{"compound": "silver gallium scandium sulfide Ag₂GaScS₄", "space_group": "I4̄", "method": "PET-OMAD-S (machine-learned potential)", "remark": "without LO-TO splitting", "top optical phonon [cm⁻¹]": 358}
{"compound": "ordered MoS₀.₂₅Se₀.₇₅Te", "space_group": "Cm", "system": "under +2.4% shear between [010] and [100]", "method": "DFT (LDA)", "calculated band gap [eV]": 0.51}
{"compound": "ordered YPd₂Sn₀.₅Si₁.₅", "space_group": "Amm2", "system": "in the Y₂Mn₄SnSi₃ lattice", "method": "PET-OMat-S (machine-learned potential)", "lowest optical phonon at the zone centre (negative if imaginary) [cm⁻¹]": 65.85}
{"compound": "lithium copper oxide Li₂Cu₂O₃", "space_group": "P1̄", "method": "DFT (r2SCAN)", "calculated band gap [eV]": 0.51}
{"compound": "InGaAs2", "system": "(110) film, about 8 Å thick", "method": "HISS+SOC", "electron affinity [eV]": 3.72}
{"compound": "La3Zn2In", "space_group": "P4/mmm", "method": "DFT (r2SCAN)", "magnetisation [T]": 0.017, "spin polarisation at Fermi level [%]": 3}
{"compound": "intermetallic NbV₂Au₂", "space_group": "I4/mmm", "method": "DFT (r2SCAN)", "mean Bader charge (Nb) [e]": 0.19, "mean Bader charge (V) [e]": 0.68, "mean Bader charge (Au) [e]": -0.77}
{"compound": "barium gadolinium rhenium oxide Ba₃GdRe₂O₉", "space_group": "P6₃/mmc", "method": "DFT (r2SCAN)", "rms displacement along one axis at 0 K (Ba) [Å]": 0.039, "rms displacement along one axis at 0 K (Gd) [Å]": 0.029, "rms displacement along one axis at 0 K (Re) [Å]": 0.026, "rms displacement along one axis at 0 K (O) [Å]": 0.064}
{"compound": "In₂SnTeO₈", "space_group": "Cmmm", "system": "under 4 GPa pressure", "method": "DFT (r2SCAN)", "lowest optical phonon at the zone centre (negative if imaginary) [cm⁻¹]": 75.99}
{"compound": "1L MoS₂/a-Sc₀.₆Zr₀.₄O₁.₇ interface", "method": "r2SCAN with hybrid band edges", "remark": "a learned potential made the glass; this method failed its lab check", "electron barrier [eV]": 2.392, "hole barrier [eV]": 1.156}
{"compound": "LaPtSn", "space_group": "P-62m", "method": "DFT (r2SCAN)", "width of hyperbolic range [eV]": 0.00, "mean interband ε2 from 800 to 2500 nm": 25}
{"compound": "LaIr2B2", "space_group": "Fddd", "method": "DFT (r2SCAN)", "rms displacement at 298 K (B, a) [Å]": 0.092, "rms displacement at 298 K (B, b) [Å]": 0.077, "rms displacement at 298 K (B, c) [Å]": 0.080}